First-principles data

Mo(PO4)2 (P-3m1)
functional: r²SCAN+rVV10
layer strain upon isolation from the bulk: 0.0 %
basal spacing of the crystal: 5.65 angstrom
shortest interatomic distance between layers: 2.91 angstrom